## (010)-oriented CrS<sub>6</sub>ScY<sub>2</sub> surface [P2<sub>1</sub>/c, monoclinic], S termination above S and Y
DFT (r2SCAN) results
moment within spheres of topmost atoms (Cr): 2.62 μB

## (102)-oriented Al<sub>2</sub>CoNi surface [P4/mmm, tetragonal], Al2CoNi termination above Al2CoNi
DFT (r2SCAN) results
moment within spheres of topmost atoms (Co): 1.13 μB

## RbFeS2 [Immm], (001) surface, ending in Rb over S
r2SCAN+rVV10 results
moment within spheres of topmost atoms (Fe): 3.23 μB

## (111)-oriented AlCu<sub>2</sub>Mn Heusler alloy surface [Fm-3m, cubic], a half-occupied layer of Mn termination above Cu
DFT (r2SCAN) results
moment within spheres of topmost atoms (Mn): 4.12 μB

## (010)-oriented CuF<sub>6</sub>Ti surface [P-1, triclinic], F termination above 2 F
DFT (r2SCAN) results
moment within spheres of topmost atoms (Cu): 0.79 μB

## tetragonal Fe2NdSi2 (0 0 1) surface [I4/mmm], top layer half a layer of Nd, then Si
DFT (r2SCAN) results
remark: 4f moments left out
moment within spheres of topmost atoms (Fe): 2.64 μB

## (100)-oriented cotunnite-type Cl<sub>2</sub>Eu surface, Cl termination above Cl
r2SCAN+rVV10 results
moment within spheres of topmost atoms (Eu): 6.86 μB

## (111)-oriented PuSn<sub>3</sub> surface [Pm-3m, cubic], PuSn<sub>3</sub> termination above PuSn<sub>3</sub>
DFT (r2SCAN) results
moment within spheres of topmost atoms (Pu): 5.23 μB

## (10-11)-oriented B<sub>6</sub>Fe<sub>2</sub>Gd<sub>5</sub> surface [R-3m, rhombohedral], a half-occupied layer of B termination above Gd, Gd, 2 B and Fe
DFT (r2SCAN) results
moment within spheres of topmost atoms (Gd): 7.08 μB

## (101)-oriented S<sub>4</sub>Sb<sub>2</sub>Yb surface [Pnma, orthorhombic], S termination above Sb
DFT (r2SCAN) results
moment within spheres of topmost atoms (Yb): 0.51 μB

## C12H8MnN4S2 [C2/c], (110) surface, ending in 2 H (out of C3H2NS) over 2 C, C2H2, CNS, H, H, CH, C3NS (out of C3H2NS) and C
r2SCAN+rVV10 results
moment within spheres of topmost atoms (Mn): 4.02 μB

## (001)-oriented CoGeY surface [Pnma, orthorhombic], Y termination above Ge
DFT (r2SCAN) results
moment within spheres of topmost atoms (Co): 1.68 μB

## (001)-oriented Co<sub>3</sub>FeGa<sub>2</sub> surface [P4/mmm, tetragonal], a half-occupied layer of Co termination above Ga, Co and Fe
DFT (r2SCAN) results
moment within spheres of topmost atoms (Co): 1.52 μB
moment within spheres of topmost atoms (Fe): 3.07 μB

## (100)-oriented BMnO<sub>4</sub>Sr surface [Pnma, orthorhombic], O termination above B
r2SCAN+U results
moment within spheres of topmost atoms (Mn): 3.23 μB

## (0001)-oriented Nb<sub>2</sub>NiO<sub>9</sub>Sr<sub>3</sub> surface [P-3m1, trigonal], a half-occupied layer of Ni termination above SrO<sub>3</sub>
r2SCAN+U results
moment within spheres of topmost atoms (Ni): 1.51 μB

## (001)-oriented CuI<sub>2</sub>O<sub>6</sub> surface [P2<sub>1</sub>/m, monoclinic], 2 O termination above I
r2SCAN+rVV10 results
moment within spheres of topmost atoms (Cu): 0.69 μB

## (10-10)-oriented Nb<sub>3</sub>Se<sub>6</sub>V surface [P6<sub>3</sub>22, hexagonal], a half-occupied layer of Nb<sub>2</sub>Se<sub>4</sub> termination above Nb<sub>2</sub>VSe<sub>4</sub>
DFT (r2SCAN) results
moment within spheres of topmost atoms (V): 2.11 μB

## (11-20)-oriented AlGdO<sub>3</sub> surface [R-3c, rhombohedral], 2 O termination above O
DFT (r2SCAN) results
moment within spheres of topmost atoms (Gd): 6.84 μB

## (001)-oriented AsFe<sub>2</sub>LaN surface [Cmcm, orthorhombic], a half-occupied layer of LaAs termination above Fe
DFT (r2SCAN) results
moment within spheres of topmost atoms (Fe): 2.81 μB

## (40-1)-oriented CrSe<sub>6</sub>Ta<sub>2</sub> surface [C2/m, monoclinic], Se termination above Ta
r2SCAN+rVV10 results
moment within spheres of topmost atoms (Cr): 2.73 μB

## (100)-oriented Fe<sub>2</sub>Zn<sub>20</sub>Zr surface [Fd-3m, cubic], a half-occupied layer of Fe<sub>2</sub>Zn<sub>2</sub> termination above Zn
DFT (r2SCAN) results
moment within spheres of topmost atoms (Fe): 2.96 μB